First-principles data

Compound	Space group	System	Method	Remark	Result	expt.
inverse spinel NiFe2O4	Imma	-	B3LYP	-	isotropic shear modulus 78.6 GPa; isotropic modulus of elasticity E 207 GPa; Poisson's ratio of a randomly oriented polycrystal 0.316	NiFe2O4 (Fd-3m): Young's modulus 180 GPa, Poisson's ratio 0.327 (polycrystal, 298 K); NiFe2O4 (trevorite, Fd-3m): shear modulus 71.3 GPa (ultrasonic)
ordered Sr2.5Ca0.5AlO4F	Fmm2, #42	Mg_Al center	r2SCAN with HSE06 band edges	further charges may be stable	ZPL of the conduction-band-to-defect transition (initial charge state 0) 4.57 eV; reorganization energy for electron capture by the q = 0 defect 1.41 eV; mean phonon energy ħω for electron capture at q = 0 53 meV; lower limit of the Huang-Rhys parameter for electron capture at q = 0 26.5; classical electron capture barrier for charge state 0 1.77 eV; emission peak energy for radiative electron capture in charge state 0 3.16 eV	-
PdCu2	I4/mmm, #139	-	DFT-r2SCAN	-	electronic density of states at the Fermi level N(EF) 0.26 per eV per atom	-
RuRhNi2Cu8	I4/mmm, #139	-	DFT-HSE06	doubtful	average volume per atom 12 Å3/atom	-
Hf5MoN6	C2/m, #12	-	DFT-r2SCAN	-	maximum ρλ over the transport axes 16.1 ×10⁻¹⁶ Ω m²	-
Sc3HfTa2P6	C2/m, #12	keeping the Sc3HfZr2P6 lattice	DFT-HSE06	-	calculated band gap Eg 0.0 eV	-
bilayer with MoSeS on top of MoS2	-	-	r2SCAN+rVV10 with HSE06 band edges	this method failed a lab check: barrier for holes	valence band offset ΔEv (positive if lower in MoSeS) 0.062 eV	-
monoclinic ScAl3N4 (010) [wurtzite (11-20)] on tetragonal CuAlS2 (101)	-	-	r2SCAN+rVV10	-	W_sep 1.28 J/m^2; shortest interatomic distance across the interface 1.83 Å; interfacial dipole energy -1.14 eV	-